Computed values

- Na2GaPuBr6 in R3, #146: r²SCAN+rVV10 ΔEf -1.56 eV per atom
- Ag6CuS4 in C2, #5: r2SCAN ΔEf -0.07 eV per atom
- Ir3SiGe in P2/m, 1 + 1 superlattice: PBEsol ΔEf -0.39 eV per atom
- RbPuSnS3 in P21/m, #11: r²SCAN+rVV10 ΔEf -1.43 eV per atom
- NbSeF2 in P-1, #2: r²SCAN+rVV10 ΔEf -2.40 eV per atom
- cubic perovskite SrNbO3: r2SCAN ΔEf -3.09 eV per atom
- DySi3O in P-3m1, #164: r²SCAN+rVV10 ΔEf -1.45 eV per atom
- ZrNbTa2Ge2 in P4mm, #99: r2SCAN ΔEf -0.53 eV per atom
- WNiP in P-62m, #189: r2SCAN ΔEf -0.35 eV per atom
- CoPt2 in Immm, #71: r2SCAN ΔEf -0.10 eV per atom
- Ca2PdSi in Pmc21, #26, no spin: r2SCAN ΔEf -0.67 eV per atom
- Pb2FeO2BrCl in Cm, #8: r²SCAN+U+rVV10 ΔEf -1.37 eV per atom
- TiGe2O6 in P-31m: r²SCAN+rVV10 ΔEf -2.33 eV per atom
- Mg6TlGaN in F-43m, #216: HSE06 ΔEf -0.23 eV per atom
- Hf4Ag3PdCu4 in Cmmm, #65: SOGGA (remark: doubtful: it includes the strain energy of another functional's geometry) ΔEf -0.18 eV per atom
- Sr3PtAl2InSi2 in Amm2, #38: rMS-RPBEl (remark: doubtful: it includes the strain energy of another functional's geometry) ΔEf -0.46 eV per atom
- ordered Mg0.75Zn0.25SiAs2 in P1, #1: r2SCAN ΔEf -0.38 eV per atom
- YAu3Zn3 in R-3, #148: r2SCAN ΔEf -0.45 eV per atom
- Zr3RhCu2Al3 in P-62m: MACE-MPA-0 (machine-learned potential) ΔEf -0.60 eV per atom
- Pb4Se3S in Cm: optB88-vdW (remark: doubtful: it includes the strain energy of another functional's geometry) ΔEf -0.43 eV per atom
- YHf2N3 in P-3m1, #164: AM05 (remark: doubtful: it includes the strain energy of another functional's geometry) ΔEf -2.06 eV per atom
- K3Pm2AcSe6 in C2/m, #12: r²SCAN+rVV10 ΔEf -2.05 eV per atom
- La5Ni2Ga in I4/mcm, #140: r2SCAN ΔEf -0.32 eV per atom
- NaAsTeO6 in P-31c, #163: r2SCAN ΔEf -1.38 eV per atom
- CdGa4As4Se in R3m, #160: r2SCAN ΔEf -0.49 eV per atom
- SrCrSnAs2 in Pbcm, #57: r2SCAN ΔEf -0.52 eV per atom
- Zn4CuGaAs in P4/mmm, #123: r²SCAN-L ΔEf 0.05 eV per atom
- Ba2NiI in P21/m: PET-OMat-S (machine-learned potential) ΔEf -0.71 eV per atom
- FeRuRh3 in P21/m, #11: r2SCAN ΔEf -0.02 eV per atom
- ordered PdPtSi0.5Ge0.5 in Imma, #74: r2SCAN ΔEf -0.56 eV per atom
- VMo3N4 in P63mc, #186: PBEsol ΔEf -0.75 eV per atom
- SrNi2Ga2 in I4/mmm, #139: PBEsol ΔEf -0.39 eV per atom